First-principles data

Compound, Space group, System, Method, Result
Ba2LaTaO6, P21/c, "(111) surface, ending in 2 O over 2 O and O", r2SCAN, outer atoms move out from slab middle (O) -0.45 Å
La3Ni4P4O2, No. 139, "(1013) slab, terminated by Ni2P2O over La", r2SCAN, outer atoms move out from slab middle (O) 0.00 Å
RbOH, Cmc21, "(010) surface, ending in H over O", r2SCAN, outer atoms move out from slab middle (H) 0.12 Å
dimolybdenum carbide (Mo2C), No. 58, "(010) slab, terminated by Mo over C", r2SCAN, outer atoms move out from slab middle (Mo) -0.24 Å
Ba3GaSb3, No. 62, "(010) slab, terminated by 2 Ba over 2 Sb", r²SCAN+rVV10, outer atoms move out from slab middle (Ba) -0.09 Å
gamma-copper(II) molybdate, -, "(01-1) slab, terminated by 3 O over 3 Mo", r2SCAN, outer atoms move out from slab middle (O) 0.03 Å
BiScMoO6, No. 163, "(0001) slab, terminated by half a layer of Bi over 3 O", r2SCAN, outer atoms move out from slab middle (Bi) -0.33 Å
sodium aurate (NaAuO2), No. 63, "(010) slab, terminated by Na over 2 O", r2SCAN, outer atoms move out from slab middle (Na) -0.29 Å
ScPtSi, No. 62, "(001) slab, terminated by Sc over PtSi", r2SCAN, outer atoms move out from slab middle (Sc) -0.27 Å
ordered MgSe0.5S0.5, No. 166, "(10-17) slab, terminated by half a layer of Se over Mg", r2SCAN, outer atoms move out from slab middle (Se) 0.33 Å
Sr2ZnBiN, P21/m, "(001) surface, ending in Sr over Bi", r²SCAN+rVV10, outer atoms move out from slab middle (Sr) -0.15 Å
Sr2InIrO6 double perovskite, -, "(010) slab, terminated by O over O", r2SCAN, outer atoms move out from slab middle (O) -0.24 Å
Rh2CuGe, No. 225, "(100) slab, terminated by half a layer of Rh over CuGe", r2SCAN, outer atoms move out from slab middle (Rh) -0.28 Å
CoF2, Fm-3m, "(331) surface, ending in half a plane of F over half a plane of Co, half a plane of F and F", r²SCAN+U, outer atoms move out from slab middle (F) 0.06 Å
CdC6O4Cl2·3H2O, No. 15, "(010) slab, terminated by 2 H over half a layer of O4H4 and 2 Cl", r²SCAN+rVV10, outer atoms move out from slab middle (H) -0.64 Å
α-LiErO2, -, "(001) slab, terminated by O over LiEr", r2SCAN, outer atoms move out from slab middle (O) -0.35 Å
corundum-type Mg4Ta2O9, P-3c1, "(0001) surface, ending in Mg over 3 O", r2SCAN, outer atoms move out from slab middle (Mg) -0.63 Å
Ca3GeN3, No. 148, "(01-12) slab, terminated by Ca over N", r2SCAN, outer atoms move out from slab middle (Ca) -0.13 Å
Ba2Ni2ClF7, No. 11, "(001) slab, terminated by Cl over Ba", r²SCAN+U, outer atoms move out from slab middle (Cl) -0.05 Å
rock-salt ScAs, Fm-3m, "(111) surface, ending in half a plane of Sc over As", r2SCAN, outer atoms move out from slab middle (Sc) -0.50 Å
C20H24N2O14Rb2, No. 2, "(001) slab, terminated by H over HO2", r²SCAN+rVV10, outer atoms move out from slab middle (H) -0.24 Å
Ba2SrTeO6, No. 12, "(20-1) slab, terminated by half a layer of Sr over BaO2", r2SCAN, outer atoms move out from slab middle (Sr) -0.15 Å
Ba2NbWO6, No. 225, "(110) slab, terminated by half a layer of O over Ba2NbWO2", r²SCAN+U, outer atoms move out from slab middle (O) -0.26 Å
IrSb2, No. 14, "(100) slab, terminated by Sb over Ir", r2SCAN, outer atoms move out from slab middle (Sb) -0.01 Å
ScGa2, Imma, "(011) surface, ending in ScGa over Ga", r2SCAN, outer atoms move out from slab middle (Ga) 0.07 Å; outer atoms move out from slab middle (Sc) -0.20 Å
strontium orthostannate (Sr2SnO4), No. 64, "(110) slab, terminated by O over O and Sr", r2SCAN, outer atoms move out from slab middle (O) -0.24 Å
niobium trisulfide-I, No. 2, "(10-2) slab, terminated by S over half a layer of S, S, S, half a layer of Nb, S, S, S, half a layer of S and S", r²SCAN+rVV10, outer atoms move out from slab middle (S) -0.20 Å
CsCl-type rhodium aluminide, -, "(100) slab, terminated by half a layer of Al over Rh", r2SCAN, outer atoms move out from slab middle (Al) -0.20 Å
silicon dioxide (SiO2), No. 12, "(010) slab, terminated by O over 2 Si", r2SCAN, outer atoms move out from slab middle (O) -0.26 Å
UPdSn, No. 194, "(10-10) slab, terminated by PdSn over 2 U", r2SCAN, outer atoms move out from slab middle (Pd) -0.22 Å; outer atoms move out from slab middle (Sn) 0.02 Å
BaCuAs, P63/mmc, "(0001) surface, ending in half a plane of Ba over CuAs", r²SCAN+rVV10, outer atoms move out from slab middle (Ba) -0.34 Å
SrFe2P2, No. 139, "(101) slab, terminated by half a layer of Sr over Fe", r2SCAN, outer atoms move out from slab middle (Sr) -0.26 Å